Simulation summary

We ran MEAM (force field) on MnFe5Ni (space group R3m) and found that its unit cell volume (hexagonal axes) is 247.3 Å³ and its number of formula units Z is 3.
When the gadolinium iridium germanide GdIrGe (space group Pnma) is calculated with PBE+U, the unit cell volume is 233.3 Å³ and the number of formula units Z is 4.
When Ag3TeSe3Cl (space group R3m) is calculated with r2SCAN+rVV10, the unit-cell volume (hexagonal axes, 24 atoms) is 657.6 Å³.
When NiCu3 (space group Cmmm) is calculated with PBEsol, the cell volume (Z = 2) is 88.72 Å³.
We ran PBEsol on the potassium zinc antimonide KZnSb (space group P6_3/mmc) and found that its unit cell volume (6 atoms) is 180.3 Å³.
We ran MACE-MPA-0 (machine-learned potential) on indium(III) nitride (space group F-43m) and found that its unit cell volume is 129.7 Å³ and its number of formula units Z is 4.
When Ge5C3 (space group P-43m) is calculated with PBE, the cell volume V is 118.3 Å³, the number of atoms in the cell is 8 and the volume per atom is 14.79 Å³.
We ran PET-OMat-S (machine-learned potential) on intermetallic Co4Pd3Pt2 (space group C2/m) and found that its conventional cell volume is 245.2 Å³ and its number of formula units Z is 2.
We ran r2SCAN on titania-II and found that its volume of the unit cell is 123.2 Å³ and its number of formula units Z is 4.
We ran r2SCAN on Ga5P4As (space group Imm2) and found that its cell volume is 414.3 Å³, its number of atoms in the cell is 20 and its volume per atom is 20.72 Å³.
We ran r2SCAN on Li3NiGa2 (space group P3m1) and found that its unit-cell volume is 77.58 Å³ and its number of formula units Z is 1.
We ran PET-OMat-S (machine-learned potential) on the lanthanum calcium silicide LaCaSi4 (space group I-4m2) and found that its cell volume is 256.9 Å³, its number of atoms in the cell is 12 and its volume per atom is 21.41 Å³.
We ran PBEsol on Na2NiGeO4 (space group P-3m1) and found that its unit cell volume is 101.2 Å³ and its number of formula units Z is 1.
When Ga5Al3Se7S (space group P3m1) is calculated with r2SCAN+D3(BJ), the volume of the conventional unit cell (16 atoms) is 387.2 Å³.
We ran SCAN+rVV10 on the calcium mercury oxide Ca2HgO3 (space group R-3m) and found that its unit cell volume (hexagonal axes) is 284.3 Å³ and its number of formula units Z is 3.
We ran PBE+D3(BJ) on sulphur (space group Pmma) and found that its unit cell volume is 73.57 Å³, its number of atoms in the cell is 4 and its volume per atom is 18.39 Å³.
When samarium(III) oxide (space group C2/m) is calculated with r2SCAN, the cell volume is 448.8 Å³ and the number of formula units Z is 6.
When intermetallic Ni6GaBi (space group Pmm2) is calculated with PET-OMat-S (machine-learned potential), the unit-cell volume (Z = 1) is 101.4 Å³.
We ran r2SCAN on CdHg2Zn3S6 (space group Pmm2) and found that its unit cell volume (Z = 1) is 269.9 Å³ and its volume per atom is 22.49 Å³.
When Cd2HgZnS4 (space group Pm) is calculated with Stillinger-Weber (force field), the volume of the conventional unit cell is 188.7 Å³ and the number of formula units Z is 1.
We ran r2SCAN+U+rVV10 on BaNiCl5 (space group Immm) and found that its unit cell volume is 340.2 Å³ and its number of atoms in the cell is 14.
We ran r2SCAN on BaMg2Ga2N4 (space group P4/m) and found that its cell volume (18 atoms) is 240.7 Å³.
When intermetallic V5In (space group Cmmm) is calculated with LDA, the conventional cell volume (Z = 2) is 165.3 Å³.
We ran r2SCAN on the lithium cadmium scandium fluoride LiCdScF6 (space group P-31c) and found that its unit cell volume (18 atoms) is 220.1 Å³.